Simulation summary

tetragonal Ga₂CuHf in #123; r²SCAN; CIELAB lightness: 77; CIE a*: -3; color parameter b*: -2; CIELAB chroma C*: 3